{"formula": "InxAl1−xP (x = 0.625)–In0.0625Al0.75Ga0.1875As heterointerface grown on GaAs(110)", "xc": "HSE06+SOC", "CBO (second layer relative to the first layer) [eV]": 0.039, "VBO (first layer relative to the second layer) [eV]": -0.238, "calculated band gap of the first layer [eV]": 2.078, "calculated band gap of the second layer [eV]": 1.879}
{"formula": "HgxMg1−xS (x = 0.0625)–Ge heterointerface grown on Ge(110)", "xc": "HSE06+SOC", "remark": "this method failed a lab check: barrier for electrons", "CBO (second layer relative to the first layer) [eV]": -0.162}
{"formula": "InAs–InxAl1−xAs (x = 0.8125) heterointerface grown on InAs(110)", "xc": "HSE06+SOC", "CBO (second layer relative to the first layer) [eV]": 0.178, "VBO (first layer relative to the second layer) [eV]": 0.059, "calculated band gap of the first layer [eV]": 0.300, "calculated band gap of the second layer [eV]": 0.537}
{"formula": "Al0.375Ga0.625As0.875P0.125/In0.3125Al0.6875As0.9375P0.0625 on AlAs(001)", "xc": "HSE06+SOC", "CBO (second layer relative to the first layer) [eV]": -0.125, "VBO (first layer relative to the second layer) [eV]": 0.049, "calculated band gap of the first layer [eV]": 1.870, "calculated band gap of the second layer [eV]": 1.794}
{"formula": "LaScO3–YLuO3 heterointerface grown on LaScO3(001)", "xc": "a dielectric-dependent hybrid+SOC", "remark": "this method failed a lab check: barrier for electrons", "CBO (second layer relative to the first layer) [eV]": 0.556}
{"formula": "PbZrxSn1−xO3 (x = 0.75)–LaxBi1−xScO3 (x = 0.5) heterointerface grown on BaSnO3(001)", "xc": "a dielectric-dependent hybrid+SOC", "remark": "this method failed a lab check: barrier for electrons", "CBO (second layer relative to the first layer) [eV]": 0.349}
{"formula": "β-Al0.75Ga1.25O3/β-AlGaO3 on β-AlGaO3(−201)", "xc": "a dielectric-dependent hybrid+SOC", "CBO (second layer relative to the first layer) [eV]": 0.267, "calculated band gap of the first layer [eV]": 5.993, "calculated band gap of the second layer [eV]": 6.335}
{"formula": "InAs1−xPx (x = 0.375)–CdS1−xSex (x = 0.3125) heterointerface grown on CdS0.6875Se0.3125(110)", "xc": "HSE06+SOC", "remark": "this method failed a lab check: barrier for electrons", "CBO (second layer relative to the first layer) [eV]": 0.032}